Calculated properties

* Zn2Sn2Sb3As (space group C2): r2SCAN+SOC (remark: The undoped crystal's own electrons and holes change the coefficient by 10 μV/K or more up to 10¹⁸ per cm³ at 300 K, up to 10¹⁹ at 600 K and up to 10²⁰ at 900 K, and the second set's often at heavier doping and lower temperature too. Those values, of which some even have their sign reversed, hang on the gap, and on giving electrons and holes the same relaxation time. r2SCAN usually makes a gap too narrow. HSE06 gives these bands a gap of 0.35 eV) n_i(300 K) 3.3e+17 per cm³, n_i(600 K) 3.5e+18 per cm³, n_i(900 K) 1.2e+19 per cm³
* C12H28N6NiS2 (space group P-1): r2SCAN+rVV10 stiffness matrix element C11 18.2 GPa, stiffness matrix element C12 10.6 GPa, stiffness matrix element C13 7.2 GPa, stiffness matrix element C22 24.7 GPa, stiffness matrix element C23 6.6 GPa, stiffness matrix element C33 21.1 GPa
* Zr2Ti (space group Pnma): r²SCAN optical reflectivity R at 450 nm 57 %, optical reflectivity R at 550 nm 63 %, optical reflectivity R at 633 nm 63 %, optical reflectivity R at 650 nm 63 %
* Ba2ZnS3 (space group Pnma), evaluated at temperature T = 600 K: r2SCAN+rVV10 ω at 50% κ_ph accumulation (100 nm grains) 44 1/cm, ω at 90% κ_ph accumulation (100 nm grains) 101 1/cm
* Gd3AlO6 (space group Cmc2_1), evaluated at temperature T = 300 K: r²SCAN lattice thermal conductivity 4.8 W/mK, phonon thermal conductivity of the isotopically pure crystal 4.8 W/mK, lattice contribution to the thermal conductivity with 100 nm grains 3.0 W/mK, lattice thermal diffusivity 2.0 mm²/s, constant-volume heat capacity 2.37 MJ/(m³ K), heat-capacity-weighted anharmonic phonon linewidth as a percentage of frequency 2.0
* Ag3Sn(100) [Pmmn] on V2GaC(0001) [P6_3/mmc]: r2SCAN+rVV10 work of separation per unit area 3.60 J/m², d_min (film–substrate) 2.84 angstrom, Φ(Ag3Sn) − Φ(V2GaC) -0.324 eV
* silver plumbite (Ag2PbO2) (space group C2/c), hole-type charge carriers: HSE06+SOC Seebeck coefficient α for a doping density of 1e+18/cm³ at 900 K 755 μV/K, Seebeck coefficient α for a doping density of 1e+19/cm³ at 900 K 557 μV/K, Seebeck coefficient α for a doping density of 1e+20/cm³ at 900 K 360 μV/K, Seebeck coefficient α for a doping density of 1e+21/cm³ at 900 K 169 μV/K
* monoclinic hafnium oxide (space group P2_1/c), indium–copper defect pair (In_Hf–Cu_i): HSE (remark: the host may rearrange around In_Hf(+1)) E_b (positive = bound) for Fermi level at the host's own trapped hole's level 0.38 eV
* Zn3SeTe2 (space group I-4m2): HSE calculated bandgap 2.1 eV
* VSb3Se8 (space group R-3m), two-dimensional (2D) nanosheet, 1L: r²SCAN (remark: doubtful) spin polarization near the Fermi level -3.34 %
* Pb2MoO5 (space group C2/m): r²SCAN n(Pb 6s) per atom summed over filled states 1.8, centre of gravity of the occupied Pb 6s states with respect to the top of the valence band -5.35 eV, n(Pb 6p) per atom summed over filled states 0.9, centre of gravity of the occupied Pb 6p states with respect to the top of the valence band -2.73 eV, n(Mo 4d) per atom summed over filled states 3.5, centre of gravity of the occupied Mo 4d states with respect to the top of the valence band -4.39 eV
* AlGeTe2 (space group R-3m): HSE formation energy per atom -0.1 eV per atom